## orthorhombic MnIn₂Br₄ (Fddd)
r2SCAN+U+rVV10 results
V/N: 36.0 Å^3/atom

## orthorhombic Ca₂MnCrN₄ (Pmmn)
r2SCAN results
remark: elastically unstable
theoretical density: 3.80 g/cm3

## HfPtNi4 (F-43m)
SevenNet-0 (machine-learned potential) results
arithmetic mean of the Voigt and Reuss shear moduli: 66.61 GPa
Young's modulus (Voigt–Reuss–Hill average): 180.7 GPa
elastic stiffness coefficient c11: 284.8 GPa
elastic stiffness coefficient c12: 172.6 GPa
elastic stiffness coefficient c44: 74.68 GPa
Poisson's ratio (Voigt–Reuss–Hill average): 0.357

## orthorhombic ordered Hg₀.₅Zn₀.₅S (Pnma)
r2SCAN+rVV10 shifted to the HSE06 gap results
calculated blueshift of the absorption onset from the bandgap: 0.25 eV
direct-transition absorption onset at α = 10 × 10⁴ cm⁻¹: 3.14 eV
direct absorption coefficient at 589 nm: 1.4 per μm
theoretical maximum power conversion efficiency of a 0.5 μm thick solar cell from direct absorption: 18.0 %